First-principles data

orthorhombic MgIn2O4 (magnesium indium oxide) in Imma was studied in SevenNet-0+D3(BJ) (machine-learned potential), where its volume of the unit cell equals 357.7 Å³, its number of atoms in the cell equals 28 and its volume per atom equals 12.77 Å³.
Within MACE-MPA-0 (machine-learned potential), ScInAlGaO6 in R3 is found to have a volume of the unit cell (hexagonal axes) of 322.6 Å³, a number of atoms in the cell of 30 and a volume per atom of 10.75 Å³.
Within r2SCAN+D3(BJ), orthorhombic As in Cmce is found to have a volume of the unit cell of 186.7 Å³ and a number of atoms in the cell of 8.
Within r2SCAN meta-GGA, tetragonal intermetallic Na2SrCd2 in I4/mmm is found to have a volume of the unit cell (10 atoms) of 318.6 Å³.
Within CHGNet 0.3.0 (machine-learned potential), D022 VPd3 is found to have a volume of the unit cell (Z = 2) of 118.4 Å³ and a volume per atom of 14.80 Å³.
Within GGA-PBE, TaMo in Pm-3m is found to have a volume of the unit cell of 33.56 Å³ and a number of atoms in the cell of 2.
orthorhombic CaFeCoSiP in Imm2 was studied in HSE06 hybrid DFT, where its volume of the unit cell equals 141.9 Å³ and its number of formula units Z equals 2.
Within DFT-LDA, Ge2C3 in R3m is found to have a volume of the unit cell (hexagonal axes, Z = 6) of 324.9 Å³.
Within GGA-PBEsol, tetragonal intermetallic LaCu2 in I4_1/amd is found to have a volume of the unit cell of 241.1 Å³ and a number of formula units Z of 4.
AuCu3-type ScIn3 was studied in GGA-PBEsol, where its volume of the unit cell equals 88.35 Å³ and its number of formula units Z equals 1.
orthorhombic La2Co2NiPtAs4 in C222 was studied in HSE06 hybrid DFT (remark: doubtful), where its volume of the unit cell equals 367.7 Å³ and its number of atoms in the cell equals 20.
Within HSE06 hybrid DFT, orthorhombic HfTiRh2Si2 (hafnium titanium rhodium silicide) in Pmn2_1 is found to have a volume of the unit cell of 178.7 Å³ and a number of atoms in the cell of 12.
tetragonal SrLaCrO4 (strontium lanthanum chromium oxide) in I4mm was studied in r2SCAN meta-GGA, where its volume of the unit cell equals 185.5 Å³, its number of formula units Z equals 2 and its volume per atom equals 13.25 Å³.
orthorhombic SbOF in P2_12_12_1 was studied in r2SCAN+D4, where its volume of the unit cell equals 205.4 Å³, its number of formula units Z equals 4 and its volume per atom equals 17.12 Å³.
Within r2SCAN+U, monoclinic Cd4ZnFe2O7 (cadmium zinc iron oxide) in C2/m is found to have a volume of the unit cell of 331.8 Å³ and a number of formula units Z of 2.
Within PET-OMat-S (machine-learned potential), tetragonal SrCoPO2 in P4/mmm is found to have a volume of the unit cell (5 atoms) of 74.10 Å³.